| Crystal | Space group | Theory | Result |
|---|---|---|---|
| La₄NiIn₃ intermetallic | Pmm2 | DFT-r2SCAN | electronic density of states near the Fermi level (within about 0.2 eV) 0.895 states/eV per atom |
| KInP₂S₇ | C2 | DFT-r2SCAN | S 3p orbital occupancy per atom 4.6; occupied S 3p band centre relative to the VBM -2.24 eV |